DFT results

formula, symmetry, functional, result
Ti4Ni5Sb5, I-4, PBE, unit cell volume (Z = 2) 515.2 Å³
Ni3PtO2(BO3)2, C2/m, r²SCAN+U, unit cell volume 269.6 Å³; number of formula units Z 2
GeICl3, P21/m, r²SCAN+rVV10, cell volume (Z = 2) 337.3 Å³
LuWO4, P-1, r²SCAN, unit cell volume 148.2 Å³; number of atoms in the cell 12